DFT results

compound & symmetry & case & theory & remark & result \\
\hline
monoclinic V$_{5}$Ti$_{3}$O$_{16}$ & #8 & - & r2SCAN+U & - & mean electron mass 5.30 m_e \\
orthorhombic Ga$_{2}$PdCaSi & #63 & - & r2SCAN & - & field gradient Vzz (Si) -1.02 ×10²¹ V/m²; field gradient's asymmetry (Si) 0.67 \\
trigonal MgSrNa & #156 & - & r2SCAN & - & density 2.05 g/cm³; cohesive energy 1.55 eV/atom; states at Fermi level 0.627 per eV per atom \\
Ba2SrTi2O7 & Cmmm & - & BEEF-vdW & doubtful: it includes the strain energy of another functional's geometry & energy of formation -3.13 eV/atom \\
WCo2B & Cmcm & - & r2SCAN & - & net moment 0.00 μB/atom \\
monoclinic Ag$_{5}$MgCa$_{6}$ & #10 & - & r2SCAN & - & bulk modulus 36 GPa \\
trigonal ZnMgS$_{2}$ & #156 & +2.4% biaxial strain parallel to (0001) & HSE06 & - & calculated band gap 3.42 eV \\
a-Se$_{0.59}$As$_{0.41}$ & - & - & r2SCAN+rVV10 & a learned potential made the glass & mean Born charge (As) 1.69 e; mean Born charge (Se) -1.18 e \\
MgNbRuIn & F-43m & - & r2SCAN & - & static permittivity 53.5 \\
monoclinic Ca$_{4}$AcO$_{10}$B$_{3}$ & #8 & - & r2SCAN + spin-orbit coupling & - & valence spin splitting 3 meV; valence spin splitting coefficient α 0.09 eV Å; conduction spin splitting 0.00 meV \\
Sr4Hf3O10 & I4/mmm & - & r2SCAN & - & bulk modulus 153 GPa \\
cubic InY$_{2}$Te$_{4}$ & #227 & - & HSE06 & - & calculated band gap 0.00 eV \\
orthorhombic AuCs$_{3}$Ge$_{4}$ (120) surface & #59 & - & r2SCAN & - & surface energy 0.26 J/m2 \\
triclinic C$_{8}$H$_{12}$ClN$_{3}$O & #2 & - & r2SCAN+rVV10 & - & mean Bader basin volume (C) 9.3 Å³; mean Bader basin volume (H) 4.8 Å³; mean Bader basin volume (O) 13.7 Å³; mean Bader basin volume (N) 15.4 Å³; mean Bader basin volume (Cl) 33.7 Å³ \\
TmRhGe & Pnma & - & r2SCAN & 4f levels left out & calculated band gap 0.00 eV \\
tetragonal Al$_{5}$Co$_{2}$Hf (100) surface & #139 & film thickness 5.9 Å & HSE06 & - & density of states within about 0.2 eV of the Fermi level 0.521 states/eV per atom \\
monoclinic AlFeY$_{2}$O$_{6}$ & #14 & temperature: 300 K & r2SCAN+U & - & cubic forces at classical thermal displacements percent of harmonic 12; four phonon percent of heat carrying phonons scattering 5; tunnelling percent of conductivity 7 \\
cubic Na (110) deposited on cubic ZrB$_{12}$ (100), coincidence cell 4 & - & - & r2SCAN+rVV10 & - & work of separation 1.46 J/m²; shortest distance across 2.44 Å; contact potential -1.94 eV \\
orthorhombic SnAu$_{2}$BaS$_{4}$ & #20 & - & r2SCAN and r2SCAN+rVV10 & - & refractive indices for light polarised (along a) 2.816; refractive indices for light polarised (along b) 2.412; refractive indices for light polarised (along c) 2.613 \\
PbO2 & I41/amd & - & LDA & - & lowest optical phonon at the zone centre (negative if imaginary) 58.14 cm⁻¹ \\
triclinic AgOF (001) surface & #2 & - & r2SCAN & - & surface ionization energy 5.44 eV \\
tetragonal Re$_{2}$Zn$_{5}$N$_{8}$ & #81 & - & r2SCAN & - & density 7.03 g/cm³; energy above competing phases 1 meV/atom; cohesive energy 4.19 eV/atom \\
tetragonal AlAu$_{4}$Y$_{2}$Si$_{3}$ & #115 & - & r2SCAN & - & mean Bader basin volume (Y) 15.7 Å³; mean Bader basin volume (Au) 25.2 Å³; mean Bader basin volume (Al) 7.3 Å³; mean Bader basin volume (Si) 15.5 Å³ \\
LiNiCo2F8 & Cmmm & - & r2SCAN+U & - & unscreened plasma energy of free electrons 0.40 eV; least unscreened plasma energy over polarisations 0.26 eV; lowest plasmon 0.39 eV; interband onset 1.74 eV; width of clear window above plasmon 1.35 eV; sunlight absorbed by an opaque piece 93 % \\